Simulation summary

- Cd2Zn4SeS5 (P1), +2% uniaxial strain along [001]: PBEsol+D3 calculated VBM–CBM gap 1.70 eV
- La3YSc4S12 (Pm): DFT (PBEsol) calculated VBM–CBM gap 1.61 eV
- BaZnSi (P6_3/mmc): MVS calculated VBM–CBM gap 0.00 eV
- La3InO3 (C2/m): HSE06 hybrid DFT calculated VBM–CBM gap 0.00 eV